Computed values

## NbSe (P4/nmm)
LAK results
unit cell volume: 87.54 Å³
number of atoms in the cell: 4

## Ce2FeRuSi2 (P-4m2)
MACE-MPA-0 (machine-learned potential) results
unit cell volume (6 atoms): 115.3 Å³

## CsGdS2 (P63/mmc)
r²SCAN+rVV10 results
unit cell volume (Z = 2): 233.8 Å³
volume per atom: 29.22 Å³

## TiAlN2 (R-3m)
MEAM (force field) results
unit cell volume (hexagonal axes): 112.2 Å³
number of formula units Z: 3

## rock-salt YBi (Fm-3m)
PW91 results
unit cell volume: 253.4 Å³
number of formula units Z: 4

## BaCu4P2 (R-3m)
PET-MAD-S 1.6 (machine-learned potential) results
unit cell volume (hexagonal axes): 348.9 Å³
number of formula units Z: 3

## rock-salt PbSe
DFT-PBEsol results
unit cell volume: 227.6 Å³
number of atoms in the cell: 8

## LiZrPdAl (F-43m)
MS2 results
unit cell volume (16 atoms): 253.1 Å³

## YScCu4 (C2/m)
hybrid DFT (HSE06) results
unit cell volume (Z = 2): 200.3 Å³

## PtSSe (P3m1)
rev-vdW-DF2 results
unit cell volume: 57.62 Å³
number of formula units Z: 1
volume per atom: 19.21 Å³

## ZrNbCoSi2 (I-4m2)
DFT-PBEsol results
unit cell volume (10 atoms): 155.4 Å³

## CaInVF6 (P312)
DFT-PBEsol results
unit cell volume (9 atoms): 155.3 Å³